Crystal, Space group, Theory, Formation enthalpy [eV/atom]
SrCaZnSbAs, Cmc21, r2SCAN+rVV10, -1.11
L12 ZrRh3, Pm-3m, r2SCAN0, -0.95